With r2SCAN+D4, we obtain for AcI3 in Cmcm a cell volume V (16 atoms) of 665.6 Å³.
With r²SCAN, we obtain for Sc2S3 in R-3 a cell volume V (hexagonal axes, 30 atoms) of 652.4 Å³.
With r²SCAN, we obtain for AlAgMgSe3 in Cc a cell volume V of 603.4 Å³ and a number of atoms in the cell of 24.
With r2SCAN+U, we obtain for GaCu2LaCa2O7 in Ima2 a cell volume V of 667.2 Å³ and a number of formula units Z of 4.
Calculations on Cr2GeTeO8 in Cmmm with r2SCAN+U yield a cell volume V of 244.1 Å³ and a number of atoms in the cell of 24.
With r2SCAN+rVV10, we obtain for Co2Y2Se5 in C2/m a cell volume V (18 atoms) of 456.8 Å³.
Calculations on Hg3S2Se in P-4m2 with GGA-PBEsol yield a cell volume V of 320.8 Å³ and a number of formula units Z of 2.
Calculations on In2Ga2AsSc3N8 in Pm with GGA-PBEsol yield a cell volume V (16 atoms) of 217.2 Å³ and a volume per atom of 13.57 Å³.
With r²SCAN, we obtain for KAu3Si2 in C2/m a cell volume V (Z = 2) of 270.2 Å³.
Calculations on tetragonal MoSi2 with r2SCAN+rVV10 yield a cell volume V of 79.80 Å³ and a number of formula units Z of 2.
Calculations on CdI2-type GeI2 in P-3m1 with rev-vdW-DF2 yield a cell volume V (3 atoms) of 107.1 Å³.
Calculations on BaMg6Ag4 in P-6m2 with PET-OMAD-S (machine-learned potential) yield a cell volume V (Z = 1) of 244.4 Å³.